Simulation summary

Gd(OH)2Cl in Pnma
functional: r2SCAN+rVV10
Gd-site V_zz: 16.8 ×10²¹ V/m²
η_Q(Gd): 0.03
magnitude of e²qQ/h at the Gd site: 517 MHz
max. NQR freq. (Gd): 259 MHz
Cl-site V_zz: -4.52 ×10²¹ V/m²
η_Q(Cl): 0.51

Sc₂CrMn₃ in C2, #5
functional: DFT (r2SCAN)
Sc-site V_zz: 0.70 ×10²¹ V/m²
η_Q(Sc): 0.69
magnitude of e²qQ/h at the Sc site: 3.75 MHz
max. NQR freq. (Sc): 0.762 MHz
Cr-site V_zz: -2.07 ×10²¹ V/m²
η_Q(Cr): 0.09